Simulation summary

r2SCAN+rVV10 predicts that CuGa2S4 in P-3m1, No. 164 has a formation enthalpy of -0.68 eV/atom.
PBEsol predicts that NaTlIn2Cl4 in P2/m, No. 10 has a formation enthalpy of -1.06 eV/atom.
r2SCAN predicts that K2Na2Eu4Ta2O13 in C2/c has a formation enthalpy of -2.89 eV/atom.
PET-OMATPES (a learned potential that was trained on r2SCAN), at its own relaxed structure and not DFT's predicts that C14 Laves phase TaFe2 has a formation enthalpy of -0.07 eV/atom. In the lab, TaFe2 (P63/mmc) shows a formation enthalpy of -57.8 kJ/mol.
r2SCAN gives a random alloy of Nb0.5Ta0.5C in Fm-3m, No. 225 a formation enthalpy of -0.67 eV/atom.
r2SCAN gives Au5Ge2Bi2 in C2/m, No. 12 a formation enthalpy of 0.11 eV/atom.
r2SCAN+rVV10 gives MoCoPd3P5 in Pmn2_1, No. 31 a formation enthalpy of -0.39 eV/atom.
N12 predicts that ZrNbZn in I4mm, No. 107 has a formation enthalpy of -0.03 eV/atom.